We ran GGA-PBEsol on Ba6AlBiSb [P-6, no. 174] and found that its conventional cell volume (Z = 1) is 371.1 Å³ and its volume per atom is 41.23 Å³.
When Sm3IrIn5 [P-62m] is calculated with r²SCAN, the conventional cell volume is 456.8 Å³ and the number of atoms in the cell is 18.
We ran PET-OMat-S (machine-learned potential) on BaCaN4 [C2] and found that its conventional cell volume is 193.7 Å³ and its number of formula units Z is 2.
We ran GGA-PBEsol on TiAu3 [Pmmn, no. 59] and found that its conventional cell volume (8 atoms) is 131.8 Å³.